Q: What does DFT-HSE06 give for AgAuTe (Cmcm, No. 63)?
A: The total magnetic moment per formula unit is 0.00 μB.

Task: estimate the r²SCAN+U result for Na2Cr(AsO4)(CO3) (P21/m).
Answer: total magnetic moment per formula unit 0.00 μB

Q: What does r²SCAN+U give for AgF<sub>8</sub>Mn<sub>3</sub> (P-1, No. 2)?
A: The total magnetic moment per formula unit is 0.00 μB.

Q: What does DFT-HSE06 give for RhCoZnSn (F-43m) (remark: other calculations of this phase find no net moment)?
A: The total magnetic moment per formula unit is 1.52 μB.

Q: What does DFT-r2SCAN give for OsP<sub>2</sub>RhSr (I-4m2, No. 119)?
A: The total magnetic moment per formula unit is 0.00 μB.

Q: What does DFT-HSE06 give for Cu<sub>2</sub>FeI<sub>4</sub> (I-42m, No. 121)?
A: The total magnetic moment per formula unit is 0.00 μB.

Task: estimate the r²SCAN+U result for O<sub>7</sub>SrV<sub>3</sub> (Pnma, No. 62).
Answer: total magnetic moment per formula unit 0.00 μB

Task: estimate the DFT-r2SCAN result for BaLa<sub>2</sub>BeO<sub>5</sub> (I4/mcm, No. 140).
Answer: total magnetic moment per formula unit 0.00 μB

Task: estimate the DFT (LDA) result for O<sub>12</sub>OsY<sub>6</sub> (R-3, No. 148) (remark: other calculations of this phase find no net moment).
Answer: total magnetic moment per formula unit 2.00 μB

Q: What does r²SCAN+rVV10 give for Mo3S3I (R-3)?
A: The total magnetic moment per formula unit is 0.00 μB.

Task: estimate the rev-vdW-DF2 result for Cd3ZnSn4As8 (P-4).
Answer: total magnetic moment per formula unit 0.00 μB

Q: What does DFT-r2SCAN give for BHf<sub>2</sub>Pb (P6<sub>3</sub>/mmc, No. 194)?
A: The total magnetic moment per formula unit is 0.00 μB.

Q: What does DFT-r2SCAN give for RhSbV (Pnma, No. 62)?
A: The total magnetic moment per formula unit is 0.00 μB.

Q: What does DFT-PBE give for lanthanum orthoferrite (LaFeO<sub>3</sub>) (Imma, No. 74) (remark: other calculations of this phase find no net moment)?
A: The total magnetic moment per formula unit is 3.06 μB.

Task: estimate the r²SCANh result for BaBe<sub>2</sub>N<sub>2</sub> (I4/mcm, No. 140).
Answer: total magnetic moment per formula unit 0.00 μB

Task: estimate the HSEsol result for Li4SnTe4 (Pnma).
Answer: total magnetic moment per formula unit 0.00 μB